Calculated properties

HSE06 predicts that the Lu 4d5/2 core level of Ba3Lu4O9 [R3] has a core-electron binding energy (CEBE) measured from the VB top of 187.47 eV.

r2SCAN+rVV10 predicts that SnSb2 [Cmmm] has an a-axis plasma energy ħω_p of 9.90 eV, an unscreened plasma frequency along b of 10.02 eV, a c-axis plasma frequency of 9.85 eV and a free-carrier plasma frequency along the direction where it is highest of 10.02 eV.

r2SCAN+rVV10 predicts that C5HN7 [P2_1/c, no. 14] has an E_above_hull of 446 meV/atom, an atomization energy per atom of 5.35 eV/atom and a density of 1.58 g/cm3.

r2SCAN gives HfCuAu [I4mm] an ε2^inter(0.5 eV) of 20, an ε2^inter(0.75 eV) of 23, an ε2^inter(1 eV) of 26, an ε2^inter(1.25 eV) of 27, an ε2^inter(1.5 eV) of 22 and an ε2^inter(2 eV) of 18.

r2SCAN predicts that AgInGa [Pmmm, no. 47] has a L* of 89, a CIELAB a* of -2, a CIE b* of -1 and a chroma C* of 2.

a dielectric-dependent hybrid with spin–orbit coupling gives the β-In0.25Ga1.75O3/β-Al0.25Ga1.75O3 heterojunction, (−201) orientation, at the in-plane lattice constant of β-In0.25Ga1.75O3 a CBO (β-Al0.25Ga1.75O3 − β-In0.25Ga1.75O3) of 0.139 eV, a calculated energy gap of β-In0.25Ga1.75O3 of 4.757 eV and a calculated energy gap of β-Al0.25Ga1.75O3 of 4.966 eV.

r2SCAN predicts that orthorhombic MgGeN2 [Pna21] has a largest squared coupling factor of the longitudinal thickness mode of 6.1 %, a largest d33 over all crystal orientations of 6.1 pC/N, an e33,max of 1.25 C m⁻², a highest e31,f of a substrate-clamped film of 1.09 C m⁻², a g33,max of 64.5 mV m/N and a maximum energy harvesting figure of merit e31,f²/ε of 13.4 GPa.

HSE06 predicts that the H-As pair (H_i–As_C) in cubic diamond (C) has a defect magnetic moment μ in the q = +1 state of 1 Bohr magnetons and a defect magnetic moment μ in the q = 0 state of 0 Bohr magnetons.

r2SCAN predicts that La2Cu4InAl3 [P-4m2, no. 115] has an ε2^inter(3 eV) of 7.9 and an ε2^inter(5 eV) of 8.7.

r2SCAN gives Ba6Au5Sn [Immm, no. 71] a 5p orbital population per Sn atom (occupied states) of 4.1 and an EF-referenced center of mass of the occupied Sn 5p partial DOS of -1.06 eV.

PBEsol predicts that ScSeF [P6_3mc, no. 186] has a reciprocal of the direction-averaged inverse hole effective mass of 0.772 mₑ, a modulus of rigidity (Hill average) of 37.65 GPa, a polycrystalline Young's modulus (Hill) of 98.26 GPa, an elastic tensor component C11 of 137.0 GPa and an elastic tensor component C12 of 59.97 GPa.

r2SCAN predicts that Sr3Al2TiO9 [P-3m1, no. 164] has a C11 of 299 GPa, a C12 of 109 GPa, a C13 of 110 GPa, a C33 of 299 GPa, a C44 of 89.9 GPa and a C14 of -2.7 GPa.

HSE06 gives Zr2NbTe4 [C2/m, no. 12] a calculated band gap Eg of 0.00 eV.

r2SCAN+rVV10 predicts that LiAt [P6_3/mmc, no. 194] has a bulk modulus B0 of 21 GPa.

r2SCAN gives a random solid solution of NiPt0.5Fe0.5 [P4/mmm, no. 123] a ΔEf of -0.15 eV/atom.

r2SCAN+rVV10 gives Fm-3m VN(100) on P3121 Te(10-10) (remark: this method failed a lab check: work of separation) an interfacial work of separation of 0.70 J m⁻².